Simulation summary

PBEsol+DMFT predicts that MgCoNi2B [P4/mmm] has a largest screened d-shell local moment in the paramagnetic phase of 0.273 Bohr magnetons, a largest instantaneous d-shell magnetic moment of 1.386 Bohr magnetons and a ratio of the quasiparticle effective mass to the band mass of 1.596.

r2SCAN predicts that Sr2HfZrAs4 [P2/m] has a strontium 4d density of states at the Fermi energy per eV per strontium atom of 0.080, a hafnium 5d density of states at the Fermi energy per eV per hafnium atom of 0.13, a zirconium 4d density of states at the Fermi energy per eV per zirconium atom of 0.18, an arsenic 4s density of states at the Fermi energy per eV per arsenic atom of 0.001 and an arsenic 4p density of states at the Fermi energy per eV per arsenic atom of 0.085.

r2SCAN+rVV10 predicts that C₈H₁₁Cl₂N₃O₄ [P1̄] has an E_hull of 266 meV/atom, a crystal binding energy relative to isolated atoms of 4.54 eV/atom and a calculated density of 1.65 g/cm^3.

r2SCAN+rVV10 shifted to the HSE06 gap gives C₁₀H₁₂N₂O₂ [P1̄] a long-wavelength refractive index of 1.84, an optical dielectric constant of 3.39, a real refractive index (589 nm) of 1.93, a long-wavelength birefringence of 0.623, a 589 nm birefringence of 0.793 and a photon energy hν at the 1 per micron onset of direct absorption of 3.57 eV.

r2SCAN+rVV10 predicts that ordered InP₀.₄As₀.₆ [Cm] (at 6 GPa) has a volume per atom of 25.0 Å^3/atom.

r2SCAN+rVV10 with HSE06 band edges gives interstitial hydrogen (Hᵢ) in K₅AuP₂ [P6₃/mmc] (in the growth environment that most promotes this defect) (remark: further charges may be stable) an E_f(q = +1, E_F = E_VBM) of 0.16 eV, an E_f(q = -1, E_F = E_VBM) of 1.43 eV and an E_f(q = -2, E_F = E_VBM) of 3.39 eV.

HSE06+SOC gives electrons in BaAg₂GeSe₃S [P1] a max. power factor/τ (T = 300 K) of 5.3 ×10¹⁰ W/(m K² s), a max. power factor/τ (T = 600 K) of 15 ×10¹⁰ W/(m K² s) and a max. power factor/τ (T = 900 K) of 25 ×10¹⁰ W/(m K² s).

r2SCAN predicts that Pb2OF2 [P42/nmc] has an effective mass of electrons in the (001) plane of 0.48 m_e and an electron mass parallel to the c-axis of 0.79 m_e.

r2SCAN predicts that ScRhPt₆ [P4/mmm] has a DOS at the Fermi level of 0.97 per eV per atom.

MACE-MPA-0 (machine-learned potential) gives Cu₂ZnSnSeSTe₂ [Cm] a frequency of the lowest Γ-point optical mode (negative values denote imaginary frequencies) of 54.66 cm-1.

HSE06+SOC gives electrons in SiO₂ (silica) [Cmc2₁] a S at carrier concentration 1e+18 cm⁻³ and T = 300 K of -424 uV/K, a S at carrier concentration 1e+19 cm⁻³ and T = 300 K of -232 uV/K and a S at carrier concentration 1e+20 cm⁻³ and T = 300 K of -81 uV/K.

r2SCAN gives Zr₂TiPd [P4/mmm] a heat of formation of -0.34 eV/atom.

r2SCAN gives NbPtAl [P6₃/mmc] an unscreened Drude plasma frequency ħω_p of 5.34 eV, a minimum unscreened plasma energy over polarizations of 4.02 eV, a lowest volume plasmon energy E_p of 19.21 eV, a −ε′/ε″ (633 nm) of 0.25, an absorptance averaged over the solar spectrum in the opaque limit of 35 % and a luminous transmittance T_lum for a 10 nm thin film of 20 %.

PBEsol predicts that PdCu₅ [Cmmm] has a volume per atom of 11.9 Å^3/atom.

Stillinger-Weber (force field) predicts that CdHg₃Se₃Te [R3m] has a volume per atom of 29.4 Å^3/atom.

r2SCAN+rVV10 predicts that C₂H₇ClN₄O₄S [P1̄] has a shear modulus of 7.2 GPa, an E-modulus of 19.1 GPa, a Poisson coefficient of 0.32, a calculated density of 1.88 g/cm^3, a bulk modulus (K) of 14.3 GPa and an A_U of 4.5.